[DFT-HSE06] TaNbP2 (space group Pc), (010) surface, 9.4 Å film: surface electron affinity = 3.86 eV
[r²SCAN+rVV10] Na2TlPS4 (100) (space group I-42m), 10.6 Å thick film: surface electron affinity = 3.04 eV
[HISS] GaO (gallium monoxide) (space group Immm), (100) facet, 9.8 Å thick film: surface electron affinity = 3.04 eV
[DFT-HSE06] SrMgB2O5 (100) (space group P2_1/c), O termination above O and SrB, from the bulk band edges: surface electron affinity = 0.59 eV